First-principles data

* AgPS3 (space group C2/m): HSE06+D3 unit cell volume 402.6 Å³, number of atoms in the cell 20
* orthorhombic RuPtO4 (space group Cmmm): MS1 cell volume 129.0 Å³, number of formula units Z 2
* CsSrInBr6 (space group P312): r2SCAN unit cell volume (Z = 1) 388.6 Å³
* orthorhombic magnesium scandium sulfide (space group Pnma): r2SCAN volume of the unit cell 597.5 Å³, number of formula units Z 4
* fluorite-type cobalt disilicide: AM05 unit-cell volume (Z = 4) 149.1 Å³
* orthorhombic Ta2Pt3 (space group Fmmm): MACE-MPA-0 (machine-learned potential) unit-cell volume (Z = 4) 326.4 Å³
* tetragonal perovskite PbVO3: CHGNet 0.3.0 (machine-learned potential) (remark: doubtful: it relaxed to a cell whose proportions differ from the given one's by over 8%) unit cell volume 73.94 Å³, number of formula units Z 1
* monoclinic GaAlIn2As2PSb (space group Pm): M06-SX unit-cell volume 208.7 Å³, number of formula units Z 1
* orthorhombic MoV2C (space group Cmcm): PBEsol volume of the conventional unit cell (Z = 4) 177.3 Å³, volume per atom 11.08 Å³
* macedonite (lead titanium oxide): PBEsol cell volume V (Z = 1) 63.51 Å³
* orthorhombic Sr2CdP2 (space group Cmc2_1): HSE06 unit-cell volume 541.2 Å³, number of atoms in the cell 20
* tetragonal Mg3ZrRh4 (space group P4/mmm): MACE-MPA-0 (machine-learned potential) volume of the conventional unit cell 126.3 Å³, number of formula units Z 1
* cubic MgPd2Ga (space group Fm-3m): r2SCAN unit cell volume (Z = 4) 238.2 Å³
* tetragonal KSrMgF5 (space group P4/nmm): r2SCAN+rVV10 conventional cell volume (Z = 2) 217.9 Å³, volume per atom 13.62 Å³
* orthorhombic Sr2RuO3Br (space group Pmc2_1): r2SCAN+rVV10 unit cell volume (Z = 2) 232.4 Å³
* orthorhombic HfTa3C4 (space group Cmmm): r2SCAN volume of the conventional unit cell (16 atoms) 182.4 Å³
* tetragonal GeSiC2 (space group P-4m2): r2SCAN conventional cell volume 44.41 Å³, number of formula units Z 1, volume per atom 11.10 Å³
* SnCO4 (space group C2/m): PBE volume of the conventional unit cell (24 atoms) 333.8 Å³
* BaSrCdCl6 (space group Imm2): PBEsol unit cell volume (Z = 2) 487.5 Å³
* orthorhombic EuRu2C2 (space group Fddd): PBE+U volume of the unit cell (40 atoms) 564.4 Å³
* trigonal Sr2Hf3Zn7 (space group P3m1): r2SCAN+rVV10 unit cell volume 265.7 Å³, number of formula units Z 1
* rhombohedral CdIn4P4S (space group R3m): LDA unit cell volume (hexagonal axes, 30 atoms) 740.9 Å³
* cubic nickel digermanide (space group Fm-3m): rSCAN cell volume V 183.1 Å³, number of atoms in the cell 12
* monoclinic Pt3Ag2Cu2 (space group C2/m): EAM (force field) unit cell volume 197.8 Å³, number of atoms in the cell 14